Within DFT (r2SCAN), NiAu₂Te₂ [Ibam, orthorhombic] is found to have a Fermi-level density of states of 0.61 per eV per atom.